Task: estimate the DFT-r2SCAN result for Ag2PdCr2S6 (space group #12).
Answer: first-neighbor distance r(Ag–S) 2.37 Å, first-neighbor distance r(Cr–S) 2.38 Å and first-neighbor distance r(Pd–S) 2.38 Å

Task: estimate the DFT-HSE06 result for Hf2IrPd (space group Fm-3m) (on the lattice of Hf2MnPd).
Answer: computed band gap 0.0 eV

Task: estimate the DFT-r2SCAN result for vanadium arsenide (space group #109).
Answer: ε″ (interband, 3 eV) 17 and ε″ (interband, 5 eV) 13

Q: What does DFT-r2SCAN give for N substituting for O in NiTiO3 (space group R3c) (1 in 24) (remark: not the ground state)?
A: The energy of substitution is 4.2 eV.